When MoAlScO6 in #149 (temperature: 300) is calculated with r²SCAN+U, the lattice thermal conductivity in its best direction at 300 K by the Boltzmann equation in r2SCAN+U is 5.29 W/(m K), the mean lattice thermal conductivity with one isotope of each element at 300 K by the Boltzmann equation in r2SCAN+U is 5.11 W/(m K), the share of the heat-carrying phonons' scattering that is by four-phonon collisions at 300 K by the Boltzmann equation in r2SCAN+U is 6 % and the free path beyond which half of the heat is carried at 300 K by the Boltzmann equation in r2SCAN+U is 18.8 nm. We ran bond-order (force field) on ZnTe ((110)-plane biaxial strain: -1%) and found that its energy relative to the unstrained cell is 1.578 meV/atom and its mean in-plane stress, positive in tension is -0.925 GPa. We ran PBE on Y2ScB4N in R-3m and found that its bulk modulus is 170 GPa. When PdAcP in #194 is calculated with r²SCAN, the energy of formation is -1.39 eV/atom.